Calculated properties

Crystal  Space group  Theory  Calculated energy difference ΔE (absorption onset minus band gap) [eV]  Threshold energy for direct absorption of 10 per micrometer [eV]  Direct contribution to the absorption coefficient at 589 nm [per μm]  Limiting efficiency of a 0.5-micrometre-thick solar cell based on the direct absorption spectrum [%]
SiAsS3  C2/m  r2SCAN+rVV10 shifted to the HSE06 gap  0.21  2.88  0.00  10.2
Rb3Ac3NpSe8  No. 166  r2SCAN+rVV10 shifted to the HSE06 gap  0.16  4.01  0.00  6.7